First-principles data

compound	system	theory	remark	vertical level position in the gap measured from E$_{V}$, charge change +2 to +1 [eV]	+2 → +1 charge transition level below the conduction band bottom, atoms fixed in the relaxed structure of charge state +2 [eV]	vertical level position in the gap measured from E$_{V}$, charge change +1 to +2 [eV]	+1 → +2 charge transition level below the conduction band bottom, atoms fixed in the relaxed structure of charge state +1 [eV]	vertical level position in the gap measured from E$_{V}$, charge change 0 to +1 [eV]	0 → +1 charge transition level below the conduction band bottom, atoms fixed in the relaxed structure of charge state 0 [eV]
melt-quenched amorphous O$_{57.14}$Al$_{28.57}$Mg$_{14.29}$	Ti replacing Mg, mean over sites	hybrid DFT (HSE06)	this method missed its lab check; a learned potential made the glass	4.24	0.93	1.07	4.11	2.80	2.37